Q: What does r²SCAN give for the Pd-Pt-Al compound Pd₂PtAl (space group I4/mcm)?
A: The G is 58.6 GPa, the elastic modulus (E) is 160 GPa, the transverse contraction ratio is 0.37, the calculated density is 12.4 g cm⁻³, the bulk modulus −V(∂P/∂V) is 198 GPa and the universal anisotropy index (5G_V/GR + KV/KR − 6) is 1.1.

Q: What does r²SCAN give for the ZnO(0001̄)–Sc₅Si₃ interface?
A: The interfacial energy is -4.37 J/m².

Q: What does r²SCAN give for ordered Sn₀.₇₅Ge₀.₂₅ (space group P4̄m2)?
A: The zero-point lattice expansion ΔV/V is 0.30 % of volume, the equilibrium volume at room temperature is 32.27 Å^3/atom, the crystal density (300 K) is 5.52 g cm⁻³, the bulk modulus without zero-point or thermal effects is 48 GPa, the bulk modulus at 0 K is 47 GPa and the bulk modulus at room temperature is 46 GPa.

Q: What does r2SCAN+SOC give for holes in Bi2(SO4)(TeO3)2 (space group C2/c) (remark: The holes are so heavy that they may hop rather than move in bands, which the calculation assumes)?
A: The 300 K Seebeck coefficient when doped to 1e+18 carriers per cubic centimeter is 696 μV K⁻¹, the 300 K Seebeck coefficient when doped to 1e+19 carriers per cubic centimeter is 498 μV K⁻¹, the 300 K Seebeck coefficient when doped to 1e+20 carriers per cubic centimeter is 307 μV K⁻¹ and the 300 K Seebeck coefficient when doped to 1e+21 carriers per cubic centimeter is 146 μV K⁻¹.

Task: estimate the r²SCAN result for corundum-type lutetium sulfide.
Answer: V/N 23.8 Å^3/atom

Q: What does r2SCAN+U give for the (010) surface of Rb2Mn3O4 (space group C2/c) (ending in 2 Rb (out of Rb2Mn2O2) over 2 O, Mn2O2 (out of Rb2Mn2O2) and Mn) (remark: The ionisation energy lies outside the usual range, so it may be wrong)?
A: The magnetic moment within the atomic spheres of the uppermost Mn atoms is 3.75 μ_B.

Q: What does PET-OMAD-S (machine-learned potential) give for ZnAlSbS (space group R3m)?
A: The lowest zone-center optical phonon frequency (negative if imaginary) is 56.97 cm-1, the κl,avg (300 K) is 6.538 W m⁻¹ K⁻¹, the phonon thermal conductivity perpendicular to the c-axis at room temperature is 5.784 W m⁻¹ K⁻¹, the lattice thermal conductivity κL along c at room temperature is 8.048 W m⁻¹ K⁻¹ and the directionally averaged lattice thermal conductivity at room temperature without isotope scattering is 6.630 W m⁻¹ K⁻¹.

Task: estimate the HSE06 result for CuPt-ordered GaAlAs2 (space group R3m).
Answer: computed smallest valence-to-conduction band separation at the same k-point 1.72 eV, computed Eg^SOC 1.60 eV and computed minimum vertical band gap in the presence of SOC 1.60 eV